Calculated properties

α-PbF2 [Pnma] by GGA-PBEsol => unit cell volume (12 atoms) 188.7 Å³, volume per atom 15.72 Å³
ruthenium antimonide Ru$_{2}$Sb$_{3}$ [R$\bar{3}$c, no. 167] by HSE06 => unit cell volume (hexagonal axes) 635.4 Å³, number of atoms in the cell 30
GaAl4As5 [Imm2] by PET-MAD-S 1.6+D3(BJ) (machine-learned potential) => unit cell volume 451.2 Å³, number of formula units Z 2
NaLiH$_{2}$S$_{2}$ [C2, no. 5] by MS-PBEl => unit cell volume 236.2 Å³, number of formula units Z 2
hafnium zirconium manganese antimonide Hf$_{4}$ZrMnSb$_{2}$ [I4/mcm, no. 140] by r²SCAN => unit cell volume 666.6 Å³, number of formula units Z 4
W3Al2 [P4/mbm] by PET-MAD-S 1.6 (machine-learned potential) => unit cell volume 151.0 Å³, number of atoms in the cell 10
GeSbTe3 [P21/m] by r2SCAN+rVV10 => unit cell volume (Z = 2) 302.7 Å³
Au$_{3}$Sn$_{2}$ intermetallic [Fdd2, no. 43] by MACE-MPA-0 (machine-learned potential) => unit cell volume 872.5 Å³, number of atoms in the cell 40
Ge$_{3}$As$_{2}$Se$_{6}$ [R$\bar{3}$m, no. 166] by r2SCAN+rVV10 => unit cell volume (hexagonal axes, 33 atoms) 739.5 Å³, volume per atom 22.41 Å³
Pd2Cu8AgAu13 [Cmm2] by r²SCAN => unit cell volume (48 atoms) 734.9 Å³, volume per atom 15.31 Å³
Ba$_{8}$Ru$_{4}$TaW$_{3}$O$_{24}$ [Pm$\bar{3}$m, no. 221] by r²SCAN => unit cell volume (40 atoms) 529.2 Å³
silver palladium titanium oxide Ag$_{2}$PdTiO$_{6}$ [C2/m, no. 12] by rev-vdW-DF2 => unit cell volume 270.8 Å³, number of atoms in the cell 20
Ta$_{4}$W intermetallic [I4/m, no. 87] by r²SCAN => unit cell volume 175.9 Å³, number of formula units Z 2
C$_{18}$H$_{19}$I$_{2}$FeN$_{6}$O$_{3}$S$_{2}$ [Cc, no. 9] by r2SCAN+rVV10 => unit cell volume (204 atoms) 2349 Å³
yttrium aluminum oxide YAl$_{3}$O$_{6}$ [C2/m, no. 12] by GGA-PBE => unit cell volume (20 atoms) 233.6 Å³
barium calcium rhenium oxide Ba$_{2}$CaReO$_{6}$ [I4/m, no. 87] by GGA-PBEsol (remark: doubtful: the cell's symmetry or starting geometry may have kept it from a lower structure) => unit cell volume 287.2 Å³, number of formula units Z 2
strontium tin arsenide SrSn$_{2}$As$_{2}$ [R$\bar{3}$m, no. 166] by GGA-PBE => unit cell volume (hexagonal axes) 431.2 Å³, number of formula units Z 3
Np$_{4}$SO$_{3}$ [Pm$\bar{3}$m, no. 221] by r²SCAN (remark: doubtful) => unit cell volume (Z = 1) 136.6 Å³, volume per atom 17.07 Å³
Ta$_{3}$TiMo$_{5}$ intermetallic [Cm, no. 8] by GGA-PBEsol => unit cell volume 288.5 Å³, number of formula units Z 2
magnesium silicon phosphide [R$\bar{3}$m, no. 166] by GGA-PBE => unit cell volume (hexagonal axes) 201.0 Å³, number of formula units Z 3
theta-tantalum mononitride [P$\bar{6}$m2, no. 187] by r²SCAN => unit cell volume 21.63 Å³, number of formula units Z 1
Co$_{2}$InNi intermetallic [Cmmm, no. 65] by GGA-PBE => unit cell volume 107.7 Å³, number of formula units Z 2, volume per atom 13.46 Å³
Ca3La3Sn2 [Pmmm] by GGA-PBEsol => unit cell volume 245.3 Å³, number of formula units Z 1
La3CoO7 [Cmcm] by r2SCANh => unit cell volume 606.3 Å³, number of formula units Z 4